DFT results

crystal  symmetry  theory  unit cell volume (34 atoms) [Å³]
Ruddlesden–Popper La4Co3O10  I4/mmm  r²SCAN+U  408.7